First-principles data

YAsTe in Pnma by MS-PBEl -> formation energy -1.2 eV per atom